compound & space group & functional & remark & onset of direct absorption at 1 per μm [eV] & computed onset above band gap [eV] & onset of direct absorption at 10 per μm [eV] & direct absorption at 589 nm [per μm] & efficiency of an ideal solar cell 0.5 μm thick by direct absorption [%] \\
\hline
laurionite-type Pb(OH)Br & - & r²SCAN shifted to the HSE06 gap & - & 4.18 & 0.06 & 4.61 & 0.00 & 0.0 \\
C16H12N2O6Zn & P-1 & r²SCAN+rVV10 shifted to the HSE06 gap & - & 4.02 & 0.25 & 4.18 & 0.00 & 0.0 \\
KIrBeH$_{6}$ & P312 & r²SCAN shifted to the HSE06 gap & - & 4.31 & 0.87 & 4.84 & 0.00 & 0.0 \\
CsK$_{2}$TlBr$_{4}$ & P2/m & r²SCAN+rVV10 shifted to the HSE06 gap & - & 4.76 & 0.16 & 5.17 & 0.00 & 0.0 \\
Np$_{2}$H$_{2}$Br$_{3}$Cl & P3m1 & r²SCAN+rVV10 shifted to the HSE06 gap & - & 2.96 & 0.00 & 3.03 & 0.00 & 4.9 \\
SrSc$_{2}$O$_{4}$ & C2/c & r²SCAN shifted to the HSE06 gap & - & 5.94 & 0.12 & 6.21 & 0.00 & 0.0 \\
C$_{17}$H$_{14}$Cu$_{2}$I$_{2}$NP & P$\bar{1}$ & r²SCAN+rVV10 shifted to the HSE06 gap & - & 2.85 & 0.09 & 3.66 & 0.00 & 5.7 \\
FrAcF$_{4}$ & P4/mmm & r²SCAN shifted to the HSE06 gap & - & 7.64 & 0.27 & 9.46 & 0.00 & 0.0 \\
C$_{14}$H$_{12}$Cl$_{3}$N$_{5}$Os & C2/c & r²SCAN+rVV10 shifted to the HSE06 gap & - & 2.84 & 0.06 & 3.05 & 0.00 & 6.1 \\
BaBiTaO$_{6}$ & P$\bar{3}$1c & r²SCAN shifted to the HSE06 gap & - & 3.15 & 0.19 & 3.84 & 0.00 & 3.2 \\
ordered Cs$_{0.5}$Na$_{0.5}$FeBr$_{4}$ & P$\bar{1}$ & r²SCAN+U+rVV10 shifted to the HSE06 gap & - & 3.07 & 0.09 & 3.22 & 0.00 & 3.7 \\
C3H5N5O2 & C2/c & r²SCAN+rVV10 shifted to the HSE06 gap & - & 4.55 & 0.00 & 4.57 & 0.00 & 0.0 \\
Ba$_{2}$ThPoO$_{6}$ & R$\bar{3}$ & r²SCAN shifted to the HSE06 gap & - & 4.04 & 0.02 & 4.39 & 0.00 & 0.0 \\
CsTl$_{2}$V$_{3}$F$_{12}$ & R$\bar{3}$m & r²SCAN+U shifted to the HSE06 gap & - & 3.49 & 0.31 & 7.06 & 0.00 & 1.0 \\
Pb3P6O6N8 & P-3 & r²SCAN shifted to the HSE06 gap with spin–orbit coupling & - & 4.19 & 0.59 & 4.70 & 0.00 & 0.1 \\
Ni$_{5}$(SeO$_{3}$)$_{4}$Br$_{2}$ & P$\bar{1}$ & r²SCAN+U shifted to the HSE06 gap & - & 4.40 & 0.13 & 4.71 & 0.00 & 0.0 \\
C$_{2}$H$_{5}$CdN$_{3}$O$_{5}$S & P$\bar{1}$ & r²SCAN+rVV10 shifted to the HSE06 gap & - & 6.45 & 0.05 & 7.31 & 0.00 & 0.0 \\
La$_{3}$YSc$_{4}$O$_{12}$ & Pm & r²SCAN shifted to the HSE06 gap & - & 6.05 & 0.13 & 6.36 & 0.00 & 0.0 \\
Cs3CoO3 & Cmcm & r²SCAN+U+rVV10 shifted to the HSE06 gap & - & 4.10 & 0.57 & 4.15 & 0.00 & 0.2 \\
CsAgAl$_{2}$Br$_{8}$ & P$\bar{3}$ & r²SCAN+rVV10 shifted to the HSE06 gap & - & 5.29 & 0.81 & 5.94 & 0.00 & 0.0 \\
CsMnCr$_{2}$O$_{8}$ & P$\bar{1}$ & r²SCAN+U shifted to the HSE06 gap & - & 2.81 & 0.10 & 3.62 & 0.00 & 2.1 \\
PmCuOS & P4/nmm & r²SCAN shifted to the HSE06 gap & 4f levels left out & 2.90 & 0.06 & 3.73 & 0.00 & 5.4 \\
AcF4Rb & P4/mmm, tetragonal & r²SCAN shifted to the HSE06 gap & - & 8.61 & 0.22 & 9.49 & 0.00 & 0.0 \\
NaNiP3O9 & R3 & r²SCAN+U shifted to the HSE06 gap & - & 6.25 & 0.04 & 7.32 & 0.00 & 0.0 \\